Computed values

1. tetragonal potassium manganese iron chloride K2MnFeCl6 (I4/m): r²SCAN+U electron band mass 1.30 mₑ
2. cadmium chlorapatite (Cd5P3O12Cl): r²SCAN electron band mass 0.37 mₑ
3. hexagonal Na2SeS (P63mc), biaxially strained by -0.8% in the (10-10) plane: HSE electron band mass 0.44 mₑ
4. Nb3SI3Cl4 (P3m1): r²SCAN+rVV10 electron band mass 2.60 mₑ
5. orthorhombic radium iron nitride RaFeN3 (Cmcm): r²SCAN electron band mass 1.10 mₑ
6. tetragonal Mg4NaPAs2 (P4/mmm): optPBE-vdW electron band mass 0.39 mₑ
7. trigonal Zn5MgS3Te3 (P3m1), ε_[11-20] = +0.75%, uniaxial: DFT-LDA electron band mass 0.11 mₑ
8. rhombohedral InHgPSe (R3m): r²SCAN+rVV10 electron band mass 0.04 mₑ
9. tetragonal potassium lithium chromium oxide KLiCrO4 (I-4), biaxially strained by -1% in the (001) plane: r²SCAN (remark: doubtful) electron band mass 5.07 mₑ
10. tetragonal Sr2Ba2P2O (I4/mmm): r²SCAN electron band mass 0.27 mₑ
11. polar orthorhombic ZrO2, applied [010]–[100] shear of +3%: r²SCAN (remark: doubtful) electron band mass 1.87 mₑ
12. ICl3 (P-1): vdW-DF-cx electron band mass 0.77 mₑ
13. orthorhombic LaBS3 (Pna21): r²SCAN electron band mass 2.80 mₑ
14. ZnMoTeO6 (P21212): r²SCAN+rVV10 electron band mass 1.70 mₑ
15. NaLiZrF6 (P312): AM05 (remark: doubtful) electron band mass 5.88 mₑ
16. Rb2SnI2Cl2 (I4/mmm): r²SCAN+rVV10 electron band mass 0.34 mₑ
17. orthorhombic calcium magnesium carbide CaMgC4 (Cmmm): DFT-LDA electron band mass 0.47 mₑ
18. KZnVCl6 (C2/c): r²SCAN+U+rVV10 electron band mass 31.00 mₑ
19. trigonal Mn2SCl2 (P-3m1): r²SCAN+rVV10 electron band mass 1.50 mₑ
20. triclinic Hg2Ba4AsP3 (P1), ordered P1 structure with 44% unlike-atom pairs: GGA-PBEsol (remark: doubtful: it relaxed to a cell whose proportions differ from the given one's by over 8%) electron band mass 0.14 mₑ
21. monoclinic scandium niobium oxide ScNbO4 (C2/m): DFT-LDA electron band mass 0.98 mₑ
22. trigonal KSO3Cl (P-3m1): r²SCAN electron band mass 1.20 mₑ
23. orthorhombic Cd2Mg2Cs4Sb3As (Fmm2), at 1.5 GPa: GGA-PBEsol (remark: doubtful: the gap is so narrow that the bands may be inverted) electron band mass 0.20 mₑ
24. CuNCO (R-3): r²SCAN+D3(BJ) (remark: doubtful) electron band mass 2.14 mₑ
25. monoclinic silver hafnium bromide Ag3HfBr7 (Cm): GGA-PBEsol (remark: doubtful) electron band mass 0.38 mₑ
26. orthorhombic Np2O9P2 (Cmce): r²SCAN electron band mass 13.00 mₑ
27. monoclinic manganese thorium selenide MnTh2Se5 (C2/c): r²SCAN+rVV10 electron band mass 2.70 mₑ
28. Rb2(AsF6)Br (C2/m): r²SCAN electron band mass 0.98 mₑ
29. rhombohedral magnesium cadmium zinc sulfide MgCd3Zn3S7 (R3m): r²SCAN+D4 electron band mass 0.20 mₑ
30. orthorhombic cesium silver copper chloride Cs2AgCuCl4 (Fddd): r²SCAN+rVV10 electron band mass 0.44 mₑ
31. cubic TaKO3, +2% biaxial (110) strain at constant perpendicular cell length: LMBJ electron band mass 0.56 mₑ; vs experimental value: unstrained TaKO3 (perovskite, Pm-3m): electron mass 0.8 m_e (density-of-states, Seebeck coefficient)
32. tetragonal MnCs2F2Cl4 (I4/mmm): GGA-PBEsol electron band mass 1.17 mₑ